orthorhombic CaAuBi (Cmc2_1, no. 36), cadmium atom occupying a gold lattice site, site fraction 1/8 by optPBE-vdW (remark: doubtful: it includes the strain energy of another functional's geometry) -> substitution energy E_sub 0.84 eV
tetragonal La8Sb5Te (I-4, no. 82), lead atom occupying an antimony lattice site (site 2 of 2), site fraction 1/10 by HSE -> substitution energy E_sub 1.27 eV